Formula	Space group	System	Theory	Remark	Result
LiSrTa2O6(OH)	Ama2	positive charge carriers (holes)	r2SCAN with spin–orbit coupling	-	Seebeck coefficient at 300 K (doping 1e+18 per cm³) 665 μV/K; Seebeck coefficient at 300 K (doping 1e+19 per cm³) 467 μV/K; Seebeck coefficient at 300 K (doping 1e+20 per cm³) 275 μV/K; Seebeck coefficient at 300 K (doping 1e+21 per cm³) 117 μV/K
Y2S3	Pnma	positive charge carriers (holes)	HSE06 with spin–orbit coupling	-	Seebeck coefficient at 300 K (doping 1e+18 per cm³) 463 μV/K; Seebeck coefficient at 300 K (doping 1e+19 per cm³) 271 μV/K; Seebeck coefficient at 300 K (doping 1e+20 per cm³) 124 μV/K
CsBePO4	Pnma	electrons	r2SCAN with spin–orbit coupling	-	Seebeck coefficient at 300 K (doping 1e+18 per cm³) -403 μV/K; Seebeck coefficient at 300 K (doping 1e+19 per cm³) -212 μV/K; Seebeck coefficient at 300 K (doping 1e+20 per cm³) -69 μV/K
BaLaAuTeSe2	Cmcm	positive charge carriers (holes)	HSE06 with spin–orbit coupling	-	Seebeck coefficient at 300 K (doping 1e+18 per cm³) 462 μV/K; Seebeck coefficient at 300 K (doping 1e+19 per cm³) 270 μV/K; Seebeck coefficient at 300 K (doping 1e+20 per cm³) 112 μV/K; Seebeck coefficient at 300 K (doping 1e+21 per cm³) 27 μV/K
BaP2O6	P212121	holes	HSE06 with spin–orbit coupling	The holes are so heavy that they may hop rather than move in bands, which the calculation assumes	Seebeck coefficient at 300 K (doping 1e+18 per cm³) 739 μV/K; Seebeck coefficient at 300 K (doping 1e+19 per cm³) 541 μV/K; Seebeck coefficient at 300 K (doping 1e+20 per cm³) 344 μV/K; Seebeck coefficient at 300 K (doping 1e+21 per cm³) 159 μV/K
YInSeS	P-6m2	electron transport	r2SCAN with spin–orbit coupling	The undoped crystal's own electrons and holes change the coefficient by 10 μV/K or more up to 10¹⁸ per cm³ at 900 K, and the second set's often at heavier doping and lower temperature too. Those values hang on the gap, and on giving electrons and holes the same relaxation time. r2SCAN usually makes a gap too narrow. HSE06 gives these bands a gap of 1.16 eV	Seebeck coefficient at 300 K (doping 1e+18 per cm³) -444 μV/K; Seebeck coefficient at 300 K (doping 1e+19 per cm³) -257 μV/K; Seebeck coefficient at 300 K (doping 1e+20 per cm³) -134 μV/K; Seebeck coefficient at 300 K (doping 1e+21 per cm³) -74 μV/K
HgCdTe2	I-42d	holes	HSE06 with spin–orbit coupling	-	Seebeck coefficient at 300 K (doping 1e+18 per cm³) 443 μV/K; Seebeck coefficient at 300 K (doping 1e+19 per cm³) 250 μV/K; Seebeck coefficient at 300 K (doping 1e+20 per cm³) 92 μV/K; Seebeck coefficient at 300 K (doping 1e+21 per cm³) 27 μV/K
Er2MgGe2	P4/mbm	electrons	hybrid DFT (HSE06)	-	Seebeck coefficient at 300 K (doping 1e+18 per cm³) 1 μV/K; Seebeck coefficient at 300 K (doping 1e+19 per cm³) 1 μV/K; Seebeck coefficient at 300 K (doping 1e+20 per cm³) 1 μV/K; Seebeck coefficient at 300 K (doping 1e+21 per cm³) 2 μV/K
TaCl4	C2/m	holes	r2SCAN with spin–orbit coupling	The undoped crystal's own electrons and holes change the coefficient by 10 μV/K or more up to 10¹⁹ per cm³ at 900 K, and the second set's often at heavier doping and lower temperature too. Those values, of which some even have their sign reversed, hang on the gap, and on giving electrons and holes the same relaxation time. r2SCAN usually makes a gap too narrow. HSE06 gives these bands a gap of 2.09 eV; The holes are so heavy that they may hop rather than move in bands, which the calculation assumes	Seebeck coefficient at 300 K (doping 1e+18 per cm³) 776 μV/K; Seebeck coefficient at 300 K (doping 1e+19 per cm³) 578 μV/K; Seebeck coefficient at 300 K (doping 1e+20 per cm³) 379 μV/K; Seebeck coefficient at 300 K (doping 1e+21 per cm³) 171 μV/K
Mg2AlSbO6	R3	electrons	r2SCAN with spin–orbit coupling	-	Seebeck coefficient at 300 K (doping 1e+18 per cm³) -383 μV/K; Seebeck coefficient at 300 K (doping 1e+19 per cm³) -194 μV/K; Seebeck coefficient at 300 K (doping 1e+20 per cm³) -60 μV/K
AgP3Se6	C2	electron transport	HSE06 with spin–orbit coupling	-	Seebeck coefficient at 300 K (doping 1e+18 per cm³) -465 μV/K; Seebeck coefficient at 300 K (doping 1e+19 per cm³) -275 μV/K; Seebeck coefficient at 300 K (doping 1e+20 per cm³) -124 μV/K; Seebeck coefficient at 300 K (doping 1e+21 per cm³) -44 μV/K
Cu2SiO3	Cmc21	positive charge carriers (holes)	HSE06 with spin–orbit coupling	-	Seebeck coefficient at 300 K (doping 1e+18 per cm³) 608 μV/K; Seebeck coefficient at 300 K (doping 1e+19 per cm³) 410 μV/K; Seebeck coefficient at 300 K (doping 1e+20 per cm³) 221 μV/K; Seebeck coefficient at 300 K (doping 1e+21 per cm³) 97 μV/K
BiSbTe3	P2/m	positive charge carriers (holes)	HSE06 with spin–orbit coupling	-	Seebeck coefficient at 300 K (doping 1e+18 per cm³) 245 μV/K; Seebeck coefficient at 300 K (doping 1e+19 per cm³) 262 μV/K; Seebeck coefficient at 300 K (doping 1e+20 per cm³) 109 μV/K
K4ZnAs2	R-3m	electron transport	r2SCAN with spin–orbit coupling	-	Seebeck coefficient at 300 K (doping 1e+18 per cm³) -326 μV/K; Seebeck coefficient at 300 K (doping 1e+19 per cm³) -146 μV/K; Seebeck coefficient at 300 K (doping 1e+20 per cm³) -40 μV/K
CaSn2Se3	Immm	positive charge carriers (holes)	r2SCAN with spin–orbit coupling	The undoped crystal's own electrons and holes change the coefficient by 10 μV/K or more up to 10¹⁹ per cm³ at 900 K, and the second set's often at heavier doping and lower temperature too. Those values hang on the gap, and on giving electrons and holes the same relaxation time. r2SCAN usually makes a gap too narrow. HSE06 gives these bands a gap of 0.72 eV	Seebeck coefficient at 300 K (doping 1e+18 per cm³) 327 μV/K; Seebeck coefficient at 300 K (doping 1e+19 per cm³) 150 μV/K; Seebeck coefficient at 300 K (doping 1e+20 per cm³) 52 μV/K; Seebeck coefficient at 300 K (doping 1e+21 per cm³) 50 μV/K
CuSbS3	R-3	positive charge carriers (holes)	HSE06 with spin–orbit coupling	-	Seebeck coefficient at 300 K (doping 1e+18 per cm³) 641 μV/K; Seebeck coefficient at 300 K (doping 1e+19 per cm³) 443 μV/K; Seebeck coefficient at 300 K (doping 1e+20 per cm³) 250 μV/K; Seebeck coefficient at 300 K (doping 1e+21 per cm³) 76 μV/K
Cd3ZnO4	Pmn21	electrons	r2SCAN with spin–orbit coupling	The undoped crystal's own electrons and holes change the coefficient by 10 μV/K or more up to 10¹⁸ per cm³ at 600 K and up to 10¹⁹ at 900 K, and the second set's often at heavier doping and lower temperature too. Those values hang on the gap, and on giving electrons and holes the same relaxation time. r2SCAN usually makes a gap too narrow. HSE06 gives these bands a gap of 1.29 eV	Seebeck coefficient at 300 K (doping 1e+18 per cm³) -184 μV/K; Seebeck coefficient at 300 K (doping 1e+19 per cm³) -66 μV/K; Seebeck coefficient at 300 K (doping 1e+20 per cm³) -25 μV/K
TbP	Fm-3m	holes	hybrid DFT (HSE06)	-	Seebeck coefficient at 300 K (doping 1e+18 per cm³) -5 μV/K; Seebeck coefficient at 300 K (doping 1e+19 per cm³) -5 μV/K; Seebeck coefficient at 300 K (doping 1e+20 per cm³) -4 μV/K; Seebeck coefficient at 300 K (doping 1e+21 per cm³) 17 μV/K
Zn2SnSiP4	I-4	electron transport	r2SCAN with spin–orbit coupling	-	Seebeck coefficient at 300 K (doping 1e+18 per cm³) -392 μV/K; Seebeck coefficient at 300 K (doping 1e+19 per cm³) -205 μV/K; Seebeck coefficient at 300 K (doping 1e+20 per cm³) -82 μV/K; Seebeck coefficient at 300 K (doping 1e+21 per cm³) -54 μV/K
AgMg2AlTe4	I-42m	electron transport	HSE06 with spin–orbit coupling	-	Seebeck coefficient at 300 K (doping 1e+18 per cm³) -268 μV/K; Seebeck coefficient at 300 K (doping 1e+19 per cm³) -103 μV/K; Seebeck coefficient at 300 K (doping 1e+20 per cm³) -41 μV/K
ordered Sn0.875Ge0.125O2	Immm	electron transport	HSE06 with spin–orbit coupling	-	Seebeck coefficient at 300 K (doping 1e+18 per cm³) -306 μV/K; Seebeck coefficient at 300 K (doping 1e+19 per cm³) -131 μV/K; Seebeck coefficient at 300 K (doping 1e+20 per cm³) -34 μV/K
Ta3N5	Cmcm	holes	r2SCAN with spin–orbit coupling	-	Seebeck coefficient at 300 K (doping 1e+18 per cm³) 514 μV/K; Seebeck coefficient at 300 K (doping 1e+19 per cm³) 320 μV/K; Seebeck coefficient at 300 K (doping 1e+20 per cm³) 152 μV/K; Seebeck coefficient at 300 K (doping 1e+21 per cm³) 42 μV/K
BaTiGeO5	C2/c	electron transport	HSE06 with spin–orbit coupling	-	Seebeck coefficient at 300 K (doping 1e+18 per cm³) -562 μV/K; Seebeck coefficient at 300 K (doping 1e+19 per cm³) -367 μV/K; Seebeck coefficient at 300 K (doping 1e+20 per cm³) -196 μV/K; Seebeck coefficient at 300 K (doping 1e+21 per cm³) -81 μV/K
cubic ZrV2O7	Pa-3	electron transport	HSE06 with spin–orbit coupling	-	Seebeck coefficient at 300 K (doping 1e+18 per cm³) -570 μV/K; Seebeck coefficient at 300 K (doping 1e+19 per cm³) -372 μV/K; Seebeck coefficient at 300 K (doping 1e+20 per cm³) -186 μV/K; Seebeck coefficient at 300 K (doping 1e+21 per cm³) -58 μV/K
MgHgCd2Se4	I-42m	electron transport	r2SCAN with spin–orbit coupling	-	Seebeck coefficient at 300 K (doping 1e+18 per cm³) -225 μV/K; Seebeck coefficient at 300 K (doping 1e+19 per cm³) -78 μV/K; Seebeck coefficient at 300 K (doping 1e+20 per cm³) -23 μV/K
YMgInS4	Imma	positive charge carriers (holes)	r2SCAN with spin–orbit coupling	The undoped crystal's own electrons and holes change the coefficient by 10 μV/K or more up to 10¹⁸ per cm³ at 900 K, and the second set's often at heavier doping and lower temperature too. Those values hang on the gap, and on giving electrons and holes the same relaxation time. r2SCAN usually makes a gap too narrow. HSE06 gives these bands a gap of 1.69 eV	Seebeck coefficient at 300 K (doping 1e+18 per cm³) 582 μV/K; Seebeck coefficient at 300 K (doping 1e+19 per cm³) 387 μV/K; Seebeck coefficient at 300 K (doping 1e+20 per cm³) 208 μV/K; Seebeck coefficient at 300 K (doping 1e+21 per cm³) 83 μV/K
BaTeO4	P21/c	positive charge carriers (holes)	r2SCAN with spin–orbit coupling	-	Seebeck coefficient at 300 K (doping 1e+18 per cm³) 631 μV/K; Seebeck coefficient at 300 K (doping 1e+19 per cm³) 434 μV/K; Seebeck coefficient at 300 K (doping 1e+20 per cm³) 249 μV/K; Seebeck coefficient at 300 K (doping 1e+21 per cm³) 125 μV/K
Sr2Mg(BO3)2	R-3m	electrons	r2SCAN with spin–orbit coupling	-	Seebeck coefficient at 300 K (doping 1e+18 per cm³) -415 μV/K; Seebeck coefficient at 300 K (doping 1e+19 per cm³) -224 μV/K; Seebeck coefficient at 300 K (doping 1e+20 per cm³) -75 μV/K
K4UO5	P-1	electrons	r2SCAN with spin–orbit coupling	The electrons are so heavy that they may hop rather than move in bands, which the calculation assumes	Seebeck coefficient at 300 K (doping 1e+18 per cm³) -745 μV/K; Seebeck coefficient at 300 K (doping 1e+19 per cm³) -546 μV/K; Seebeck coefficient at 300 K (doping 1e+20 per cm³) -347 μV/K; Seebeck coefficient at 300 K (doping 1e+21 per cm³) -134 μV/K
Ca2Sb2O7	Fd-3m	positive charge carriers (holes)	HSE06 with spin–orbit coupling	-	Seebeck coefficient at 300 K (doping 1e+18 per cm³) 741 μV/K; Seebeck coefficient at 300 K (doping 1e+19 per cm³) 543 μV/K; Seebeck coefficient at 300 K (doping 1e+20 per cm³) 347 μV/K; Seebeck coefficient at 300 K (doping 1e+21 per cm³) 166 μV/K
Ca2ZnBi2	Cmc21	electron transport	r2SCAN with spin–orbit coupling	The undoped crystal's own electrons and holes change the coefficient by 10 μV/K or more up to 10²⁰ per cm³ at 300 K, up to 10²⁰ at 600 K and up to 10²⁰ at 900 K, and the second set's often at heavier doping and lower temperature too. Those values hang on the overlap, and on giving electrons and holes the same relaxation time. r2SCAN can close a real gap. HSE06 gives these bands no gap	Seebeck coefficient at 300 K (doping 1e+18 per cm³) -16 μV/K; Seebeck coefficient at 300 K (doping 1e+19 per cm³) -21 μV/K; Seebeck coefficient at 300 K (doping 1e+20 per cm³) -45 μV/K; Seebeck coefficient at 300 K (doping 1e+21 per cm³) -20 μV/K
hexagonal Pd2Si	-	positive charge carriers (holes)	HSE06 with spin–orbit coupling	-	Seebeck coefficient at 300 K (doping 1e+18 per cm³) 5 μV/K; Seebeck coefficient at 300 K (doping 1e+19 per cm³) 5 μV/K; Seebeck coefficient at 300 K (doping 1e+20 per cm³) 5 μV/K; Seebeck coefficient at 300 K (doping 1e+21 per cm³) 5 μV/K